r²SCAN with HSE06 band edges run on CeHf3O8 [P-1], Ce on Hf's site, site 2i at 0.22 0.71 0.48 (remark: further charges may be stable) finished: zero phonon line (electron capture at charge +3) = 3.26 eV, relaxation energy (electron capture at charge +3) = 0.77 eV, mean phonon energy (electron capture at charge +3) = 60 meV, lower bound on the Huang Rhys factor (electron capture at charge +3) = 12.8, classical barrier to nonradiative capture (electron capture at charge +3) = 2.00 eV, emission peak if radiative (electron capture at charge +3) = 2.49 eV
r²SCAN with HSE06 band edges run on Sr2Ge3O8 [C2/m, monoclinic], Al at the Ge position, 4h site at (0, 0.26, 0.5) finished: zero phonon line (electron capture at charge 0) = 3.09 eV, relaxation energy (electron capture at charge 0) = 1.34 eV, mean phonon energy (electron capture at charge 0) = 63 meV, lower bound on the Huang Rhys factor (electron capture at charge 0) = 21.3, classical barrier to nonradiative capture (electron capture at charge 0) = 0.58 eV, emission peak if radiative (electron capture at charge 0) = 1.76 eV
r²SCAN with HSE06 band edges run on schafarzikite-type MgSb2O4, H at an interstitial site finished: zero phonon line (hole capture at charge -1) = 2.47 eV, relaxation energy (hole capture at charge -1) = 1.21 eV, emission peak if radiative (hole capture at charge -1) = 1.26 eV, emission width at 300 K (hole capture at charge -1) = 0.62 eV
r²SCAN with HSE06 band edges run on cubic ZrOS, N at the S position finished: zero phonon line (electron capture at charge 0) = 2.72 eV, relaxation energy (electron capture at charge 0) = 0.95 eV, mean phonon energy (electron capture at charge 0) = 39 meV, lower bound on the Huang Rhys factor (electron capture at charge 0) = 24.3, emission peak if radiative (electron capture at charge 0) = 1.77 eV
r²SCAN with HSE06 band edges run on fergusonite NbLaO4 [C2/c, monoclinic], F at the O position, 8f lattice site located at 0.15, 0.29, 0.66 finished: zero phonon line (hole capture at charge 0) = 4.18 eV, relaxation energy (hole capture at charge 0) = 0.96 eV, mean phonon energy (hole capture at charge 0) = 72 meV, lower bound on the Huang Rhys factor (hole capture at charge 0) = 13.3, emission peak if radiative (hole capture at charge 0) = 3.22 eV
r²SCAN+rVV10 with HSE06 band edges run on MoW2Se2S4 [P-6m2, hexagonal], Mn at the W position finished: zero phonon line (hole capture at charge -1) = 0.92 eV, relaxation energy (hole capture at charge -1) = 0.10 eV, mean phonon energy (hole capture at charge -1) = 17 meV, lower bound on the Huang Rhys factor (hole capture at charge -1) = 5.5, classical barrier to nonradiative capture (hole capture at charge -1) = 1.79 eV, emission peak if radiative (hole capture at charge -1) = 0.83 eV
r²SCAN with HSE06 band edges run on scheelite-type TcKO4 [I41/a, tetragonal], Mo at the Tc position (remark: further charges may be stable) finished: zero phonon line (electron capture at charge 0) = 2.01 eV, relaxation energy (electron capture at charge 0) = 0.84 eV, mean phonon energy (electron capture at charge 0) = 68 meV, lower bound on the Huang Rhys factor (electron capture at charge 0) = 12.4, classical barrier to nonradiative capture (electron capture at charge 0) = 0.40 eV, emission peak if radiative (electron capture at charge 0) = 1.17 eV
r²SCAN with HSE06 band edges run on ZrCa2O4 [Pbam, orthorhombic], Li at the Ca position (remark: further charges may be stable) finished: zero phonon line (electron capture at charge 0) = 4.54 eV, relaxation energy (electron capture at charge 0) = 1.28 eV, mean phonon energy (electron capture at charge 0) = 51 meV, lower bound on the Huang Rhys factor (electron capture at charge 0) = 25.4, classical barrier to nonradiative capture (electron capture at charge 0) = 2.06 eV, emission peak if radiative (electron capture at charge 0) = 3.26 eV
r²SCAN with HSE06 band edges run on Mo3Bi10O24 [C2, monoclinic], N at the O position, on the 4c site with fractional coordinates (0.18, 0.14, 0.84) (remark: further charges may be stable) finished: zero phonon line (electron capture at charge 0) = 2.96 eV, relaxation energy (electron capture at charge 0) = 0.60 eV, mean phonon energy (electron capture at charge 0) = 64 meV, lower bound on the Huang Rhys factor (electron capture at charge 0) = 9.5, classical barrier to nonradiative capture (electron capture at charge 0) = 2.31 eV, emission peak if radiative (electron capture at charge 0) = 2.36 eV
r²SCAN with HSE06 band edges run on WLi4O5 [P-1, triclinic], S at the O position, Wyckoff site 2i, x = 0.17, y = 0.81, z = 0.57 (remark: further charges may be stable) finished: zero phonon line (electron capture at charge +1) = 3.39 eV, relaxation energy (electron capture at charge +1) = 1.08 eV, mean phonon energy (electron capture at charge +1) = 62 meV, lower bound on the Huang Rhys factor (electron capture at charge +1) = 17.4, classical barrier to nonradiative capture (electron capture at charge +1) = 1.23 eV, emission peak if radiative (electron capture at charge +1) = 2.31 eV
r²SCAN with HSE06 band edges run on TaLi5O5 [C2/m, monoclinic], Co at the Li position, Wyckoff site 4i, x = 0.29, y = 0, z = 0.15 finished: zero phonon line (electron capture at charge +2) = 3.34 eV, relaxation energy (electron capture at charge +2) = 1.23 eV, mean phonon energy (electron capture at charge +2) = 76 meV, lower bound on the Huang Rhys factor (electron capture at charge +2) = 16.1, emission peak if radiative (electron capture at charge +2) = 2.11 eV
r²SCAN+rVV10 with HSE06 band edges run on Ba2SrAs4 [Fdd2], N on As's site, site 16b at 0.09 0.33 1.0 finished: zero phonon line (electron capture at charge +1) = 0.89 eV, relaxation energy (electron capture at charge +1) = 0.31 eV, mean phonon energy (electron capture at charge +1) = 24 meV, lower bound on the Huang Rhys factor (electron capture at charge +1) = 12.9, classical barrier to nonradiative capture (electron capture at charge +1) = 0.26 eV, emission peak if radiative (electron capture at charge +1) = 0.57 eV
r²SCAN with HSE06 band edges run on ZrHfO4 [P-1, triclinic], vacant Hf site (remark: further charges may be stable) finished: zero phonon line (electron capture at charge -3) = 3.39 eV, relaxation energy (electron capture at charge -3) = 1.37 eV, mean phonon energy (electron capture at charge -3) = 56 meV, lower bound on the Huang Rhys factor (electron capture at charge -3) = 24.4, classical barrier to nonradiative capture (electron capture at charge -3) = 0.75 eV, emission peak if radiative (electron capture at charge -3) = 2.03 eV
r²SCAN with HSE06 band edges run on Ga2S3 [Imm2, orthorhombic], O at the S position, 2a position with (x, y, z) = (0, 0, 0.24) finished: zero phonon line (hole capture at charge -2) = 2.16 eV, relaxation energy (hole capture at charge -2) = 0.86 eV, mean phonon energy (hole capture at charge -2) = 31 meV, lower bound on the Huang Rhys factor (hole capture at charge -2) = 27.7, classical barrier to nonradiative capture (hole capture at charge -2) = 0.49 eV, emission peak if radiative (hole capture at charge -2) = 1.30 eV
r²SCAN with HSE06 band edges run on Y2SrO4 [Cmcm, orthorhombic], N at the O position, 4a position with (x, y, z) = (0, 0, 0) finished: zero phonon line (electron capture at charge 0) = 2.60 eV
r²SCAN with HSE06 band edges run on BaHfB2O6 [R-3c, rhombohedral], vacant B site (remark: further charges may be stable) finished: zero phonon line (electron capture at charge -2) = 3.83 eV, relaxation energy (electron capture at charge -2) = 1.27 eV, mean phonon energy (electron capture at charge -2) = 64 meV, lower bound on the Huang Rhys factor (electron capture at charge -2) = 19.9, classical barrier to nonradiative capture (electron capture at charge -2) = 1.29 eV, emission peak if radiative (electron capture at charge -2) = 2.56 eV